Crystal; Symmetry; Method; Result
AuIS2; C2/m; r2SCAN+D4; volume of the conventional unit cell (8 atoms) 204.3 Å³
Nb2O5Zr; P-1; DFT (r2SCAN); volume of the conventional unit cell (64 atoms) 816.6 Å³
B1 yttrium monosulphide; -; PBEsol, at 300 K with vibrations, on the crystal relaxed again in that; "volume of the conventional unit cell 164.6 Å³; number of atoms in the cell 8; volume per atom 20.58 Å³"
BaO6Pa2; P-31m; DFT (r2SCAN); volume of the conventional unit cell (9 atoms) 167.5 Å³